Calculated properties

Task: estimate the LAK result for PtCoCu2 in R3m (remark: another spin order may be lower).
Answer: total spin moment 2.17 μB/formula unit

Q: What does r²SCAN give for Mn2 O6 Sc1 Ta1 in R3, #146?
A: The net moment is 0.00 μB/formula unit.

Q: What does r²SCAN give for Co5 Ir1 W2 in Amm2, #38 (remark: other calculations of this phase find no net moment)?
A: The total magnetization is 3.11 μB per formula unit.

Q: What does r²SCAN give for B4 Ho1 Ru2 Y1 in Amm2, #38 (remark: 4f moments left out)?
A: The total spin moment is 0.00 μB per formula unit.